According to r²SCAN+rVV10 shifted to the HSE06 gap, PuCdBa2S5 (Cmc21) has a calculated onset energy in excess of the band gap E_g of 0.13 eV, a photon energy at which the direct absorption coefficient reaches 10 μm⁻¹ of 2.67 eV, an optical absorption coefficient for vertical transitions at a wavelength of 589 nm of 9.0 per μm and an ideal solar conversion efficiency of a 0.5 micron thick PV cell without phonon-assisted absorption of 27.0 %.
At the r²SCAN+U+rVV10 shifted to the HSE06 gap level, MoAg2TlBr8 (P-1) shows a calculated onset energy in excess of the band gap E_g of 0.21 eV, a photon energy at which the direct absorption coefficient reaches 10 μm⁻¹ of 3.09 eV, an optical absorption coefficient for vertical transitions at a wavelength of 589 nm of 3.4 per μm and an ideal solar conversion efficiency of a 0.5 micron thick PV cell without phonon-assisted absorption of 22.9 %.
According to r²SCAN+rVV10 shifted to the HSE06 gap, NdLa2K3Te6 (C2/m) (remark: 4f levels left out) has a calculated onset energy in excess of the band gap E_g of 0.62 eV, a photon energy at which the direct absorption coefficient reaches 10 μm⁻¹ of 2.84 eV, an optical absorption coefficient for vertical transitions at a wavelength of 589 nm of 0.00 per μm and an ideal solar conversion efficiency of a 0.5 micron thick PV cell without phonon-assisted absorption of 6.4 %.
At the r²SCAN+rVV10 shifted to the HSE06 gap level, PdK2Po2 (Immm) shows a calculated onset energy in excess of the band gap E_g of 1.39 eV, a photon energy at which the direct absorption coefficient reaches 10 μm⁻¹ of 1.79 eV and an ideal solar conversion efficiency of a 0.5 micron thick PV cell without phonon-assisted absorption of 0.9 %.
At the r²SCAN shifted to the HSE06 gap level, GeSi (C2/m) shows a calculated onset energy in excess of the band gap E_g of 0.51 eV, a photon energy at which the direct absorption coefficient reaches 10 μm⁻¹ of 2.24 eV, an optical absorption coefficient for vertical transitions at a wavelength of 589 nm of 5.0 per μm and an ideal solar conversion efficiency of a 0.5 micron thick PV cell without phonon-assisted absorption of 18.8 %.
According to r²SCAN shifted to the HSE06 gap + SOC, Bi2ZnRb4 (R-3m) has a calculated onset energy in excess of the band gap E_g of 0.68 eV, a photon energy at which the direct absorption coefficient reaches 10 μm⁻¹ of 1.72 eV, an optical absorption coefficient for vertical transitions at a wavelength of 589 nm of 18 per μm and an ideal solar conversion efficiency of a 0.5 micron thick PV cell without phonon-assisted absorption of 11.6 %.
At the r²SCAN+U+rVV10 shifted to the HSE06 gap level, Mn2HgCs3Br9 (R3m) shows a calculated onset energy in excess of the band gap E_g of 0.10 eV, a photon energy at which the direct absorption coefficient reaches 10 μm⁻¹ of 3.39 eV, an optical absorption coefficient for vertical transitions at a wavelength of 589 nm of 0.00 per μm and an ideal solar conversion efficiency of a 0.5 micron thick PV cell without phonon-assisted absorption of 11.3 %.
According to r²SCAN shifted to the HSE06 gap, BaPaPO2 (P4mm) has a calculated onset energy in excess of the band gap E_g of 0.42 eV, a photon energy at which the direct absorption coefficient reaches 10 μm⁻¹ of 2.72 eV, an optical absorption coefficient for vertical transitions at a wavelength of 589 nm of 0.00 per μm and an ideal solar conversion efficiency of a 0.5 micron thick PV cell without phonon-assisted absorption of 11.4 %.
At the r²SCAN shifted to the HSE06 gap level, AmPtSr2O6 (P21/c) shows a calculated onset energy in excess of the band gap E_g of 0.03 eV, a photon energy at which the direct absorption coefficient reaches 10 μm⁻¹ of 2.13 eV, an optical absorption coefficient for vertical transitions at a wavelength of 589 nm of 8.5 per μm and an ideal solar conversion efficiency of a 0.5 micron thick PV cell without phonon-assisted absorption of 21.5 %.
According to r²SCAN+rVV10 shifted to the HSE06 gap, HfZr2Se6 (P-31m) has a calculated onset energy in excess of the band gap E_g of 0.90 eV, a photon energy at which the direct absorption coefficient reaches 10 μm⁻¹ of 2.03 eV, an optical absorption coefficient for vertical transitions at a wavelength of 589 nm of 17 per μm and an ideal solar conversion efficiency of a 0.5 micron thick PV cell without phonon-assisted absorption of 10.8 %.
At the r²SCAN shifted to the HSE06 gap level, LiAgS (Fddd) shows a calculated onset energy in excess of the band gap E_g of 0.55 eV, a photon energy at which the direct absorption coefficient reaches 10 μm⁻¹ of 3.66 eV, an optical absorption coefficient for vertical transitions at a wavelength of 589 nm of 0.00 per μm and an ideal solar conversion efficiency of a 0.5 micron thick PV cell without phonon-assisted absorption of 7.1 %.
According to r²SCAN shifted to the HSE06 gap + SOC, KTlPbSe2 (C2/m) has a calculated onset energy in excess of the band gap E_g of 0.23 eV, a photon energy at which the direct absorption coefficient reaches 10 μm⁻¹ of 1.77 eV, an optical absorption coefficient for vertical transitions at a wavelength of 589 nm of 23 per μm and an ideal solar conversion efficiency of a 0.5 micron thick PV cell without phonon-assisted absorption of 25.4 %.
At the r²SCAN+U+rVV10 shifted to the HSE06 gap level, InMnK2Cl6 (P-1) shows a calculated onset energy in excess of the band gap E_g of 0.39 eV, a photon energy at which the direct absorption coefficient reaches 10 μm⁻¹ of 4.29 eV, an optical absorption coefficient for vertical transitions at a wavelength of 589 nm of 0.00 per μm and an ideal solar conversion efficiency of a 0.5 micron thick PV cell without phonon-assisted absorption of 7.1 %.
According to r²SCAN+rVV10 shifted to the HSE06 gap, Cs2GeBr5F (I4mm) has a calculated onset energy in excess of the band gap E_g of 0.41 eV, a photon energy at which the direct absorption coefficient reaches 10 μm⁻¹ of 3.49 eV, an optical absorption coefficient for vertical transitions at a wavelength of 589 nm of 0.00 per μm and an ideal solar conversion efficiency of a 0.5 micron thick PV cell without phonon-assisted absorption of 7.9 %.
According to r²SCAN+rVV10 shifted to the HSE06 gap, Bi2InLiCs2 (Ibam) has a calculated onset energy in excess of the band gap E_g of 0.35 eV, a photon energy at which the direct absorption coefficient reaches 10 μm⁻¹ of 1.67 eV, an optical absorption coefficient for vertical transitions at a wavelength of 589 nm of 22 per μm and an ideal solar conversion efficiency of a 0.5 micron thick PV cell without phonon-assisted absorption of 19.9 %.
At the r²SCAN shifted to the HSE06 gap level, ZrCuNaSeS2 (Cmcm) shows a calculated onset energy in excess of the band gap E_g of 0.02 eV, a photon energy at which the direct absorption coefficient reaches 10 μm⁻¹ of 2.44 eV, an optical absorption coefficient for vertical transitions at a wavelength of 589 nm of 5.8 per μm and an ideal solar conversion efficiency of a 0.5 micron thick PV cell without phonon-assisted absorption of 29.2 %.